1. Zr2TiBi3 [P63/mmc]: r²SCAN compression modulus 84 GPa
2. TaSiAs [P4/nmm, tetragonal]: PBE compression modulus 160 GPa
3. Na3InP2 [P21/c]: r²SCAN compression modulus 38 GPa
4. EuMoCN [R3m, rhombohedral]: PBE compression modulus 189 GPa
5. TaNbSi [P3m1, trigonal]: r²SCAN compression modulus 165 GPa
6. W2IrCu [Pmm2]: PBEsol compression modulus 308 GPa
7. SrNiF₆ [R-3m, rhombohedral]: r2SCAN+U compression modulus 67 GPa
8. CsCl-type MgAg: PET-OMAD-S (machine-learned potential) compression modulus 67 GPa; vs measured: bulk modulus = 65.5 GPa (beta', single crystal, 300 K, from single-crystal elastic constants)
9. MgZrCu2 [Fm-3m]: r²SCAN compression modulus 110 GPa
10. Na₂LiPd₄In [P4/mmm, tetragonal]: r²SCAN compression modulus 66 GPa
11. Ru₃Al [Immm, orthorhombic]: PET-OMat-S (machine-learned potential) compression modulus 243 GPa
12. CdInAlO₄ [R3m, rhombohedral]: PBE compression modulus 147 GPa